First-principles data

RhPtGe2 [Pmn21] by r²SCAN => volume per atom 16 Å³ per atom
MoNdBa2O6 [C2/m] by r2SCAN+U (remark: 4f levels left out; 4f moments left out) => dE_g/dP -8.8 meV/GPa, calculated V(dE_g/dV) 1.18 eV, calculated derivative of the smallest direct gap with respect to ln V 0.66 eV, logarithmic volume derivative of the magnetic moment 0.34, inverse volume compressibility 135 GPa
Pt5MnSb [P4/mmm] by r²SCAN (remark: metallic, and in good metals electrons carry most of the heat) => bulk-to-shear modulus ratio 2.71, longitudinal wave speed cL 4.25 km s⁻¹, transverse speed of sound 2.12 km s⁻¹, average speed of sound 2.37 km s⁻¹, Debye characteristic temperature 276 K, minimum lattice thermal conductivity 0.72 W m-1 K-1
Cu7Pt3 [C2/m] by r²SCAN => electronic DOS in a window of about ±0.2 eV centered on the Fermi energy 0.392 states/eV per atom
Cu6La2P3 [P31m] by r²SCAN => electronic DOS in a window of about ±0.4 eV centered on the Fermi energy 0.403 states/eV per atom
TaRuP [Pnma] by r2SCAN+SOC (remark: The undoped crystal's own electrons and holes change the coefficient by 10 μV/K or more up to 10²¹ per cm³ at 300 K, up to 10²¹ at 600 K and up to 10²¹ at 900 K, and the second set's often at heavier doping and lower temperature too. Those values, of which some even have their sign reversed, hang on the overlap, and on giving electrons and holes the same relaxation time. r2SCAN can close a real gap. HSE06 gives these bands no gap) => intrinsic Seebeck coefficient at 300 K with DOS scattering -6 uV/K, intrinsic Seebeck coefficient at 600 K with DOS scattering -9 uV/K, intrinsic Seebeck coefficient at 900 K with DOS scattering -7 uV/K
MgSiAsP [I212121], p-type conduction by r2SCAN+SOC => thermopower at 900 K for a doping level of 1e+18 cm⁻³ 724 uV/K, thermopower at 900 K for a doping level of 1e+19 cm⁻³ 527 uV/K, thermopower at 900 K for a doping level of 1e+20 cm⁻³ 336 uV/K, thermopower at 900 K for a doping level of 1e+21 cm⁻³ 165 uV/K
Ga2GeTe [I-42d] by r2SCAN+rVV10 => ω_max 299 cm⁻¹, ωLO,max at Γ 299 cm⁻¹, average phonon wavenumber 153 cm⁻¹, Debye temperature from the first moment of the phonon density of states 294 K, width of the widest forbidden frequency range between phonon bands 0 cm⁻¹, zero-point energy 28.5 meV atom⁻¹
InZnSc3 [Cmcm] by r²SCAN => Sc 3d partial density of states at the Fermi level per eV per Sc atom 0.71, Zn 3d partial density of states at the Fermi level per eV per Zn atom 0.008, In 5s partial density of states at the Fermi level per eV per In atom 0.006, In 5p partial density of states at the Fermi level per eV per In atom 0.088
Ga2In3Mg2 [P-1] by r²SCAN => 4p-projected electron count per Ga site in the occupied bands 2.5, barycentre of the filled part of the Ga 4p band referenced to the Fermi energy -3.22 eV
ZnSnS2 [R3m], biaxially strained by -0.75% in the (0001) plane by LDA => strain energy 1.146 meV atom⁻¹, average in-plane normal stress (+ tensile, − compressive) -0.928 GPa
In2TeS4 [I4/m] by r2SCAN+rVV10 => formation energy per atom -0.5 eV atom⁻¹